Simulation summary

[PET-OMAD-S (machine-learned potential)] RbLaS2 (space group R-3m): formation energy = -1.79 eV per atom
[r2SCAN+U] SrCa3MnO5 (space group Cm): formation energy = -2.94 eV per atom